formula & space group & functional & result \\
\hline
FeCoB₂ & Pmn2₁ & GGA-PBEsol & volume of the conventional unit cell (8 atoms) 61.09 Å³ \\
Cs₃AuPb₄ & Pmmn & r²SCAN & volume of the conventional unit cell (16 atoms) 731.8 Å³ \\
HfNbS₂Te₂ & P3m1 & LDA & volume of the conventional unit cell 135.9 Å³; number of formula units Z 1 \\
ordered Cd₀.₅Hg₀.₅Se₀.₇₅S₀.₂₅ & C2 & r²SCAN & volume of the conventional unit cell (16 atoms) 452.4 Å³ \\
Rb2Pb2BiSb & P3m1 & r2SCAN+rVV10 & volume of the conventional unit cell 243.4 Å³; number of atoms in the cell 6 \\
Lu₄MgHgS₈ & F4̄3m & GGA-PBEsol & volume of the conventional unit cell 1302 Å³; number of formula units Z 4; volume per atom 23.26 Å³ \\
Cs4PtO4 & C2/m & r²SCAN & volume of the conventional unit cell (18 atoms) 439.6 Å³ \\
BiSe2 & C2/m & r2SCAN+rVV10 & volume of the conventional unit cell (Z = 4) 335.3 Å³; volume per atom 27.94 Å³ \\
Ga₄NP₂Sb & Fmm2 & PET-MAD-S 1.6 (machine-learned potential) & volume of the conventional unit cell (32 atoms) 614.5 Å³ \\
Ir₂NbGe₂ & I4/mmm & r²SCAN & volume of the conventional unit cell (Z = 2) 161.3 Å³ \\
BaMg₂Ti₂O₇ & Cmm2 & rigid-ion Morse (force field) & volume of the conventional unit cell 573.5 Å³; number of formula units Z 4 \\
GaBP2 & P-4m2 & PBEsol+D3(BJ) & volume of the conventional unit cell (Z = 1) 61.56 Å³ \\
Y₂Ir₂In & Immm & r²SCAN & volume of the conventional unit cell 214.9 Å³; number of atoms in the cell 10 \\
W₂₃Rh₄₈Si & Pm & r²SCAN & volume of the conventional unit cell 1025 Å³; number of formula units Z 1; volume per atom 14.24 Å³ \\
CuIn₂AsTe₂ & I4̄m2 & r2SCAN+D4 & volume of the conventional unit cell (Z = 2) 352.5 Å³ \\
CaMg2H6 & P4/mmm & r²SCAN & volume of the conventional unit cell (9 atoms) 105.6 Å³ \\